Computed values

## CaSeO4 in I41/amd
r²SCAN results
energy above hull: 0.0 meV/atom
cohesive energy: 4.48 eV/atom
density: 3.69 g/cm³
expt.: CaSeO4 (tetragonal, I41/a): density 3.93 g/cm³

## Sc4ZrCo5 in P4/mmm
r²SCAN results
log moment slope with log volume: 1.90
hydrostatic bulk modulus: 107 GPa

## orthorhombic WTaAl2 in Cmmm
HSE results
density of states within about 0.2 eV of the Fermi level: 0.533 states/eV per atom
mean Fermi velocity: 6.132 10⁵ m/s

## trigonal Ga7AlS8 in P3m1
r2SCAN+D3(BJ) results
energy of formation: -0.87 eV/atom

## cubic Au3TaTe4 in P-43m
r2SCAN+rVV10 results
vibrational free energy (50 K): 18 meV/atom
vibrational free energy (100 K): 9 meV/atom
vibrational free energy (200 K): -22 meV/atom
vibrational free energy (298 K): -66 meV/atom
vibrational free energy (600 K): -242 meV/atom
vibrational free energy (1000 K): -536 meV/atom

## Y5S6 in C2/m
r²SCAN results
mean Bader charge (Y): 1.85 e
mean Bader charge (S): -1.54 e

## Ba3Y2O6 in I4/mmm, interstitial H
HSE results
transition level above valence band (+1/-1): 2.47 eV
transition level below conduction band (+1/-1): 1.51 eV

## triclinic C8H10O3 in P-1
r2SCAN+rVV10 results
energy above hull: 168 meV/atom
cohesive energy: 4.81 eV/atom
density: 1.41 g/cm³

## monoclinic Ge2SiAs3 in C2/m, C substitutional on As (C_As), site 4i at 0.04 0 0.33, in the growth that favours it most
r2SCAN+rVV10 with HSE06 band edges results
formation energy with Fermi level in mid gap: 2.39 eV

## Bi2Te3 in P-3m1
HSE06 + spin-orbit coupling results
undoped Seebeck coefficient with scattering by density of states (300 K): -216 μV/K
undoped Seebeck coefficient with scattering by density of states (600 K): -152 μV/K
undoped Seebeck coefficient with scattering by density of states (900 K): -123 μV/K

## monoclinic PtAu2Zn8 in C2/m
r²SCAN results
states at Fermi level with spin-orbit coupling: 0.28 per eV per atom

## monoclinic Cs2TlPu3O12 in C2/m
r²SCAN results
mean electron mass: 4.70 m_e

## monoclinic Cu4Mo4S7 in Pc, no spin
r2SCAN+rVV10 results
energy of formation: -0.58 eV/atom

## zircon-type holmium(III) arsenate, F substitutional on O (F_O)
r2SCAN with HSE06 band edges results
zero phonon line (hole capture at charge -1): 3.45 eV
relaxation energy (hole capture at charge -1): 1.41 eV
mean phonon energy (hole capture at charge -1): 54 meV
lower bound on the Huang Rhys factor (hole capture at charge -1): 25.9
classical barrier to nonradiative capture (hole capture at charge -1): 0.74 eV
emission peak if radiative (hole capture at charge -1): 2.04 eV

## tetragonal Ni2PdGa2 in P4/mbm
r²SCAN results
mean Bader basin volume (Ni): 12.0 Å³
mean Bader basin volume (Pd): 16.6 Å³
mean Bader basin volume (Ga): 11.8 Å³

## orthorhombic ScSI in Pmmn
r²SCAN results
lattice constant a: 3.922 Å
lattice constant b: 5.081 Å
lattice constant c: 9.377 Å

## orthorhombic silicon(II) sulfide in Cmc2_1, electron carriers
HSE06 + spin-orbit coupling results
Seebeck coefficient at 300 K (doping 1e+18 per cm³): -432 μV/K
Seebeck coefficient at 300 K (doping 1e+19 per cm³): -240 μV/K
Seebeck coefficient at 300 K (doping 1e+20 per cm³): -92 μV/K

## Rb3As2Br9 in P-3m1, Se on Br's site
r2SCAN+rVV10, against HSE06's band edges results
defect's acceptor level, above the valence-band top: 0.97 eV
defect's deepest level, from the nearer band edge: 0.97 eV

## triclinic TlFe2AuCl8 in P-1
r2SCAN+U+rVV10 results
energy of formation: -0.90 eV/atom

## trigonal YZr3Al8 in P3m1
r²SCAN results
reflectance (450 nm): 54 %
reflectance (550 nm): 55 %
reflectance (633 nm): 55 %
reflectance (650 nm): 55 %

## brannerite-type magnesium metavanadate in C2/m
r²SCAN results
strongest infrared line: 536 cm-1
strongest infrared line's intensity: 4757 km/mol
total infrared intensity: 10932 km/mol
highest polar longitudinal frequency: 1014 cm-1

## monoclinic V3MoRu in C2/m
r²SCAN results
states at the Fermi level per eV per atom of its element (V 3d): 0.60
states at the Fermi level per eV per atom of its element (Mo 4d): 0.27
states at the Fermi level per eV per atom of its element (Ru 4d): 0.25

## amorphous Y-doped HfO2 (12 cation % Y)
r2SCAN+rVV10 results
remark: a learned potential made the glass
density: 8.997 g/cm³
Young's modulus: 146.780 GPa
mean coordination of the cations: 6.451
mean bond length: 2.129 Å
formation energy: -3.749 eV/atom

## orthorhombic La3Pt2Ga3 in Cmcm
r²SCAN results
nearest neighbours (Ga–Ga): 2.43 Å
nearest neighbours (Pt–Ga): 2.56 Å
nearest neighbours (La–Pt): 3.10 Å